DFT results

With MACE-MPA-0 (machine-learned potential), we obtain for Ba2AgCuSb2 [P-6m2] (on the lattice of Ba2AgCuAs2) a frequency of the lowest Γ-point optical mode (negative values denote imaginary frequencies) of 57.22 cm^-1.

With DFT (r2SCAN), we obtain for Al3Pd2Y2 [C2/m] an ω_p of 3.78 eV, a √⟨v_F²⟩ of 4.36 ×10⁵ m/s, a λ × ρ_0 of 17.1 ×10⁻¹⁶ Ω m², a smallest principal plasma frequency of 2.80 eV, an ω_p,max of 4.56 eV and a ρ × λ (best axis) of 12.5 ×10⁻¹⁶ Ω m².

With DFT (r2SCAN), we obtain for the (01-18) Zr5Hf2B4N4 surface [R-3m] a surface energy γ of 2.41 J/m².

With SCAN, we obtain for ThCr2Si2-type Ru2BaAs2 [I4/mmm] a ΔE_f of -0.82 eV/atom.

With r2SCAN+rVV10, we obtain for C4H14Cl2N2 [P2_1/c] an average QTAIM charge of C of 0.15 e, an average QTAIM charge of H of 0.23 e, an average QTAIM charge of N of -1.14 e and an average QTAIM charge of Cl of -0.78 e.

Calculations on Sn2TlNaF6 [R3] with r2SCAN+rVV10 yield a ΔE_hull of 48 meV atom⁻¹, an energy of cohesion of 4.00 eV/atom, a D_calc of 5.04 g cm⁻³ and a SOC-corrected formation energy of -2.401 eV/atom.

With DFT (r2SCAN), we obtain for Cu2Pd4Zr3 [C2/m] a C_abs/V of a small sphere in water (400–700 nm) of 11 μm²/μm³ and a C_abs/V of a small sphere in water (700–1350 nm) of 5.4 μm²/μm³.

Calculations on C22H28MgN2O10 [P-1] with r2SCAN+rVV10 yield a ΔE_hull of 141 meV atom⁻¹, an energy of cohesion of 4.85 eV/atom and a D_calc of 1.45 g cm⁻³.